Calculated properties

orthorhombic BaPdAs2 in Cmcm / optPBE-vdW / volume of the conventional unit cell: 390.6 Å³ / number of atoms in the cell: 16 / volume per atom: 24.41 Å³